DFT results

When Cd4Pd13Pr6 [Im-3m] is calculated with r²SCAN, the E_f is -0.77 eV atom⁻¹.
We ran r²SCAN on RuNiTa2 [I4/mmm] and found that its E_f is -0.25 eV atom⁻¹.